Computed values

TiNb2Ir (P42/mmc) was studied in DFT (r2SCAN), where its quadrupole coupling size (Nb) equals 92.4 MHz and its highest NQR line (Nb) equals 15.4 MHz.

Within DFT (r2SCAN), Mg2PdZn (No. 63) is found to have a quadrupole coupling size (Pd) of 54.0 MHz, a highest NQR line (Pd) of 15.2 MHz, a field gradient Vzz (Zn) of -8.10 ×10²¹ V/m², a field gradient's asymmetry (Zn) of 0.64, a quadrupole coupling size (Zn) of 23.9 MHz and a highest NQR line (Zn) of 6.71 MHz.

Within DFT (r2SCAN), MoRh3Ga2 (No. 123) is found to have a quadrupole coupling size (Ga) of 7.41 MHz and a highest NQR line (Ga) of 3.71 MHz.

Zr2TaNbGe2 (Immm) was studied in DFT (r2SCAN), where its quadrupole coupling size (Ta) equals 438 MHz, its highest NQR line (Ta) equals 86.1 MHz, its field gradient Vzz (Nb) equals 1.83 ×10²¹ V/m², its field gradient's asymmetry (Nb) equals 0.92, its quadrupole coupling size (Nb) equals 14.2 MHz and its highest NQR line (Nb) equals 2.19 MHz.